Calculated properties

Compound, Symmetry, Functional, Remark, Result
CrTiWO6, "P42nm, no. 102", r2SCAN+U, -, gap slope with pressure -3.1 meV/GPa; computed gap slope with log volume 0.76 eV; computed least direct gap slope with log volume 0.53 eV; log moment slope with log volume 0.21; hydrostatic bulk modulus 241 GPa
Ba2ZnS3, Pnma, r2SCAN+rVV10, -, gap slope with pressure -37.4 meV/GPa; computed gap slope with log volume 1.81 eV; computed least direct gap slope with log volume 1.81 eV; hydrostatic bulk modulus 48.5 GPa
Cu3O2(BO3), "P21/c, no. 14", DFT (r2SCAN), -, gap slope with pressure -33.9 meV/GPa; computed gap slope with log volume 1.73 eV; computed least direct gap slope with log volume 2.42 eV; log moment slope with log volume -0.45; hydrostatic bulk modulus 50.9 GPa
Sr3LaMn2Ti2O12, "P1, no. 1", r2SCAN+U, -, gap slope with pressure -17.6 meV/GPa; computed gap slope with log volume 3.10 eV; computed least direct gap slope with log volume 3.10 eV; log moment slope with log volume 0.32; hydrostatic bulk modulus 176 GPa
Ag2ZrF8, "P-3m1, no. 164", DFT (r2SCAN), -, gap slope with pressure -0.1 meV/GPa; computed gap slope with log volume 0.01 eV; computed least direct gap slope with log volume 0.01 eV; log moment slope with log volume 0.35; hydrostatic bulk modulus 76.7 GPa
KPrGeSe4, P21, r2SCAN+rVV10, 4f levels left out, gap slope with pressure -77.6 meV/GPa; computed gap slope with log volume 1.83 eV; computed least direct gap slope with log volume 0.83 eV; hydrostatic bulk modulus 23.5 GPa
C14H9BrN2, "P21, no. 4", r2SCAN+rVV10, -, gap slope with pressure -98.9 meV/GPa; computed gap slope with log volume 1.28 eV; computed least direct gap slope with log volume 1.01 eV; hydrostatic bulk modulus 12.9 GPa
BaMg2FeH8, P-3m1, DFT (r2SCAN), -, gap slope with pressure 17.5 meV/GPa; computed gap slope with log volume -0.97 eV; computed least direct gap slope with log volume -1.34 eV; hydrostatic bulk modulus 55.2 GPa